Simulation summary

Formula  Space group  Case  Theory  Remark  Result
Mo3Ir  Pm-3n  -  r2SCAN meta-GGA  -  absorption of a small sphere in water (400 to 700 nm) 8.5 μm²/μm³; absorption of a small sphere in water (700 to 1350 nm) 2.5 μm²/μm³
hexagonal La3SnN  P6_3/mmc  -  r²SCAN+rVV10  -  net spin moment (with spin-orbit coupling) 1.07 μB per formula unit
monoclinic MoO2Br2  Cc  -  r²SCAN+D4  -  shear modulus 13 GPa; Young's modulus 34 GPa
F-43m CdS(110) deposited on F-43m CuI(110)  -  -  HSE06 hybrid DFT  not checked against measurements  valence offset (film less substrate) -1.36 eV; conduction offset (film less substrate) -1.80 eV
hexagonal MgNi6Sn6  P6/mmm  -  r2SCAN meta-GGA  -  mean Bader basin volume (Mg) 6.4 Å³; mean Bader basin volume (Ni) 13.4 Å³; mean Bader basin volume (Sn) 20.7 Å³
YNiAl4  Pmma  -  r2SCAN meta-GGA  -  interband ε2 (3 eV) 19; interband ε2 (5 eV) 7.8
CuO  P42/mmc  -  r²SCAN and PBEsol+U  -  highest polar longitudinal frequency 597 cm-1
monoclinic La6Ag2CN  P2_1/c  -  r2SCAN meta-GGA  -  formation energy -0.48 eV per atom
monoclinic AgAuO2  P2_1/c  Va_O center  r²SCAN with HSE06 band edges  -  transition level above valence band (0/-1) 1.43 eV; transition level below conduction band (0/-1) 0.38 eV; transition level above valence band (-1/-2) 1.78 eV; transition level below conduction band (-1/-2) 0.03 eV
normal spinel Mg2TiO4  Fd-3m  Li on Mg's site  r²SCAN with HSE06 band edges  further charges may be stable  unpaired electrons (charge 0) 1; unpaired electrons (charge -1) 0.00
cubic NaBa4Sb3O12  Im-3m  -  HSE06 hybrid DFT  -  calculated band gap 3.58 eV
rhombohedral SnBiSe3  R-3  +1.6% biaxial strain in the (0001) plane  PET-OMat-S+D3(BJ) (machine-learned potential)  -  energy relative to the unstrained cell 3.440 meV/atom; mean in-plane stress, positive in tension 1.133 GPa
Ti2MoMn  Fm-3m  double counting: fixed, bands: r2scan, kelvin: 300  r²SCAN+DMFT at 300 K with a fixed double counting  -  magnetic ions' share of the states at the poorer edge of the gap by DMFT, taken as 0 if there is no gap or a wide band sets it 0.00 %
α-Sr2VO4  I4/mmm  (100) surface, 9.4 Å film  r2SCAN meta-GGA  -  density of states within about 0.2 eV of the Fermi level 0.148 states/eV per atom; spin polarisation near the Fermi level 95.07 %; largest spin moment on one atom 1.109 μB
cubic K3Pt4Cd4  I-43m  -  r2SCAN meta-GGA  -  volume 26.9 Å³ per atom
triclinic Ga2AlB3As6  P1  P_As center (site 5 of 6), 1 in 24  DFT-LDA  doubtful: it includes the strain energy of another functional's geometry  substitution energy -0.39 eV
ScAgSn  P-62m  (30-31) surface  r2SCAN meta-GGA  -  surface energy 1.17 J/m²
tetragonal Zr6PtZn  I4/mmm  -  r2SCAN meta-GGA  metallic, and in good metals electrons carry most of the heat  bulk over shear modulus 2.78; longitudinal sound speed 4.57 km/s; transverse sound speed 2.25 km/s; mean sound speed 2.53 km/s; Debye temperature 273 K; minimum lattice thermal conductivity 0.67 W/(m K)
(010) orthorhombic PrTiN2 surface  Pmmn  -  r2SCAN meta-GGA  -  work function 2.23 eV
Ca3PdAu  P21/c  -  r2SCAN meta-GGA  -  formation energy -0.66 eV per atom
tetragonal Li2Cd2PCl3  P-4m2  -  r²SCAN+rVV10  -  magnetic moment 0.00 μB per atom
K5O2Br  Cmcm  -  r²SCAN+rVV10  -  nearest neighbours (K–O) 2.55 Å; nearest neighbours (K–Br) 3.23 Å
orthorhombic CsErCdTe3  Cmcm  Ba_Cs center, in the growth that favours it most  r²SCAN+rVV10 with HSE06 band edges  -  formation energy with Fermi level at valence band top (charge +1) -0.38 eV; formation energy with Fermi level at valence band top (charge 0) 1.68 eV; formation energy with Fermi level at valence band top (charge -1) 3.42 eV
cubic ScRhPdAl  F-43m  -  r2SCAN meta-GGA  -  nearest neighbours (Rh–Al) 2.71 Å; nearest neighbours (Sc–Pd) 2.71 Å
orthorhombic KY(SeO3)2  Pnma  -  r2SCAN meta-GGA  -  electrons per atom (filled shells, O 2p) 4.9; band centre from the valence band top (filled shells, O 2p) -2.48 eV
hexagonal Pd6In2As  P-62m  -  r2SCAN meta-GGA  -  mean Bader basin volume (Pd) 17.3 Å³; mean Bader basin volume (In) 15.5 Å³; mean Bader basin volume (As) 13.7 Å³
orthorhombic NbAt2Cl2  Immm  -  r²SCAN+rVV10  -  energy above hull 0.0 meV/atom; density 6.21 g/cm³; formation energy with spin-orbit coupling -0.941 eV/atom
orthorhombic ordered Ba0.5Sr0.25Ca0.25Te  Cmmm  -  GGA-PBEsol  -  volume 38.2 Å³ per atom
tetragonal Sc5GaAl2  I4/mcm  -  r2SCAN meta-GGA  -  quadrupole coupling size (Al) 5.48 MHz; highest NQR line (Al) 1.57 MHz
monoclinic AgZn3(CO3)4  C2  -  r²SCAN and HSE06  signs depend on the cell's orientation  piezoelectric stress coefficient (e34) 0.19 C/m²; piezoelectric stress coefficient (e36) -0.13 C/m²
Ti4As3  I-43d  -  r2SCAN meta-GGA  -  plasma energy 2.6 eV; root mean square Fermi speed 0.23 ×10⁶ m/s; coupling weighted logarithmic mean phonon energy 20 meV; coupling weighted root mean square phonon energy 22 meV; lambda times mean square phonon energy 380 meV²; phonon energy below which half of lambda lies 21 meV
HfO2  Pca21  interstitial Ag, in the growth that favours it most  r²SCAN with HSE06 band edges  further charges may be stable  formation energy with Fermi level at valence band top (charge +3) 0.81 eV; formation energy with Fermi level at valence band top (charge +2) 1.68 eV; formation energy with Fermi level at valence band top (charge +1) 3.05 eV; formation energy with Fermi level at valence band top (charge 0) 7.60 eV; formation energy with Fermi level at valence band top (charge -1) 11.71 eV